DFT results

tetragonal TiRh3Al2 intermetallic (P4/nmm)
functional: r²SCAN-L
magnetic moment: 0.00 μB/formula unit

monoclinic Cs4CrP2Cl2 (C2/m)
functional: r²SCAN+rVV10
remark: the magnetic order is undecided
magnetic moment: 2.00 μB/formula unit

monoclinic C4H8O5S (Cm)
functional: r²SCAN+D4
magnetic moment: 0.00 μB/formula unit

tetragonal Hf4MnPb2 intermetallic (I4/mcm)
functional: DFT (PBE)
magnetic moment: 0.02 μB/formula unit

rhombohedral MnTeS (R-3m)
functional: r²SCAN+rVV10
magnetic moment: 0.00 μB/formula unit

hexagonal cobalt gallium germanide (Co3GaGe2) (P6/mmm)
functional: DFT (r2SCAN)
magnetic moment: 0.00 μB/formula unit

rhombohedral bismuth magnesium selenide (BiMgSe2) (R-3m)
functional: r²SCAN+rVV10
magnetic moment: 0.00 μB/formula unit

tetragonal CdCoOS (P4/nmm)
functional: DFT (r2SCAN)
remark: another spin order may be lower
magnetic moment: 2.58 μB/formula unit

orthorhombic NiFe(CN)4 (Cmmm)
functional: DFT (r2SCAN)
remark: the magnetic order is undecided
magnetic moment: 2.0 μB/formula unit

rhombohedral iridium platinum boride (Ir5Pt4B) (R3m)
functional: DFT (r2SCAN)
magnetic moment: 0.00 μB/formula unit

ilmenite TiFeO3 (R-3)
functional: RPBE
magnetic moment: 4.0 μB/formula unit

tetragonal sodium magnesium nitride (NaMgN) (P4/nmm)
functional: DFT (r2SCAN)
magnetic moment: 0.00 μB/formula unit

La2Y2O (P4/mmm)
functional: r²SCAN+rVV10
magnetic moment: 0.00 μB/formula unit

monoclinic sodium uranium oxide (Na2UO3) (C2/m)
functional: PBEsol+U
magnetic moment: 2.00 μB/formula unit

trigonal thallium platinum fluoride (Tl2PtF6) (P-3m1)
functional: DFT (r2SCAN)
magnetic moment: 0.00 μB/formula unit

tetragonal Pt2CuSn intermetallic (P4/mmm)
functional: DFT (r2SCAN)
magnetic moment: 0.00 μB/formula unit